Computed values

Co$_{2}$GdBaO$_{5}$ (P4/mmm, #123) by r²SCAN => volume of the unit cell (Z = 1) 114.1 Å³, volume per atom 12.68 Å³
Mn$_{3}$CoFe$_{2}$ (P2/m, #10) by CHGNet 0.3.0 (machine-learned potential) => volume of the unit cell (6 atoms) 63.45 Å³